First-principles data

Cr2Hf3C2N3 (R3m), cell parameters taken from Ti3Cr2C2N3 by PBEsol+DMFT → electronic specific-heat coefficient γ 53.81 mJ/(mol K²)
Os6Mo2CrSi3 (Immm) by PBEsol+DMFT → electronic specific-heat coefficient γ 29.82 mJ/(mol K²)